DFT results

At the GGA-PBE level, Ag2Cu3Cl4Br (#160) shows a volume of the conventional unit cell (hexagonal axes, 30 atoms) of 692.9 Å³.
According to r²SCAN, Pd2Se (#62) has a cell volume of 399.4 Å³, a number of formula units Z of 8 and a volume per atom of 16.64 Å³.
According to r²SCAN, B5N4Sb (#119) has a cell volume V (20 atoms) of 164.5 Å³ and a volume per atom of 8.227 Å³.
At the GGA-PBEsol level, YBiO2Te (#11) shows a unit-cell volume of 207.9 Å³ and a number of atoms in the cell of 10.